r2SCAN with the gap of HSE06, with independent particles run on Pb₂ScSbO₆ (lead scandium antimonate) [Pa-3] finished: film's extinction coefficient k at 193 nm = 1.39, film's refractive index n at 193 nm = 2.76
r2SCAN + SOC run on NbO₂ (niobium dioxide) [C2/m], holes in the valence band (remark: The undoped crystal's own electrons and holes change the coefficient by 10 μV/K or more up to 10²¹ per cm³ at 300 K, up to 10²¹ at 600 K and up to 10²¹ at 900 K, and the second set's often at heavier doping and lower temperature too. Those values, of which some even have their sign reversed, hang on the overlap, and on giving electrons and holes the same relaxation time. r2SCAN can close a real gap. HSE06 gives these bands a gap of 0.33 eV) finished: Seebeck coefficient at 600 K (doping 1e+18 per cm³) = -27 μV/K, Seebeck coefficient at 600 K (doping 1e+19 per cm³) = -26 μV/K, Seebeck coefficient at 600 K (doping 1e+20 per cm³) = -15 μV/K, Seebeck coefficient at 600 K (doping 1e+21 per cm³) = 63 μV/K
r2SCAN meta-GGA run on NpNi4Hg [F-43m], 237Np Mössbauer spectrum finished: isomer shift against NpAl2 (Np) = -11 mm/s
r2SCAN meta-GGA run on SrTa2O6 [Pnma], Sr 3d core level, reference: strontium, in space group 225 finished: binding energy from the valence band top = 130.71 eV, binding energy shift = -3.49 eV, initial state part of the shift = -5.26 eV, screening part of the shift = 1.77 eV
PET-OMAD-S (machine-learned potential) run on CaPdCuGa₂ [I-4m2] finished: volume = 18 Å³ per atom
r2SCAN+rVV10 shifted to the HSE06 gap run on Cs₂KAuO₂ [P4₂/mnm] finished: refractive index at 589 nm (across c) = 2.01, refractive index at 589 nm (along c) = 1.97
r2SCAN meta-GGA run on Li2BaSrH6 [Fm-3m] finished: electron effective mass = 0.42 electron masses
r2SCAN meta-GGA run on ZrTaMn₃Ni [R3m] finished: magnetic moment = 1.3 μB per atom